## orthorhombic Zr2AuB2 [No. 65]
rev-vdW-DF2 results
near-Fermi-level density of states (DOS, window half-width ≈ 0.2 eV): 0.514 states/eV per atom

## TiV2, (10-10)-oriented film, thickness ≈ 13 Å
DFT-PBEsol results
near-Fermi-level density of states (DOS, window half-width ≈ 0.2 eV): 1.645 states/eV per atom

## tetragonal V3Mo5 [No. 123], biaxially strained by -1.5% in the (001) plane
DFT-PBEsol results
near-Fermi-level density of states (DOS, window half-width ≈ 0.2 eV): 0.556 states/eV per atom
ΔE vs. the undeformed cell: 10.24 meV atom⁻¹
mean in-plane stress σ_∥ (positive = tensile): -7.887 GPa

## AuSi4Sb2 [C2/m], +2% biaxial strain in the (001) plane
mBEEF results
near-Fermi-level density of states (DOS, window half-width ≈ 0.2 eV): 0.355 states/eV per atom

## tetragonal HfMg [No. 129], with the lattice vectors of HfCd
optPBE-vdW results
near-Fermi-level density of states (DOS, window half-width ≈ 0.2 eV): 0.631 states/eV per atom

## rhombohedral Sc4Zn3Ga [No. 166]
DFT (LDA) results
near-Fermi-level density of states (DOS, window half-width ≈ 0.2 eV): 0.878 states/eV per atom

## LiOsBr6 [R-3m], at 1 GPa
MGGAC results
near-Fermi-level density of states (DOS, window half-width ≈ 0.2 eV): 0.989 states/eV per atom

## hexagonal LaRu2Ga3 [No. 191]
DFT-HSE06 results
near-Fermi-level density of states (DOS, window half-width ≈ 0.2 eV): 0.534 states/eV per atom

## Co6BGa2 [P-62m]
DFT-r2SCAN results
near-Fermi-level density of states (DOS, window half-width ≈ 0.2 eV): 0.886 states/eV per atom
near-E_F spin polarization: -75.87 %
highest spin magnetic moment among all atomic sites: 1.664 μ_B

## (100) tetragonal Pd3Au surface [No. 139], 3.9 Å thick
DFT-r2SCAN results
near-Fermi-level density of states (DOS, window half-width ≈ 0.2 eV): 1.821 states/eV per atom

## CaFePtSi2 [I-4m2]
DFT-r2SCAN results
near-Fermi-level density of states (DOS, window half-width ≈ 0.2 eV): 0.369 states/eV per atom

## cubic Mo3Pb [No. 223], with the lattice vectors of Mo3Sn
r²SCAN+SOC results
near-Fermi-level density of states (DOS, window half-width ≈ 0.2 eV): 0.587 states/eV per atom